Computed values

C5H16N2O10Te2V2 (P-1, No. 2)
functional: r2SCAN+U+rVV10
ΔHf: -0.8 eV atom⁻¹

LaI (P6_3/mmc, No. 194)
functional: r2SCAN+rVV10
C11: 82.6 GPa
C12: 27.0 GPa
C13: 31.6 GPa
C33: 85.8 GPa
C44: 48.2 GPa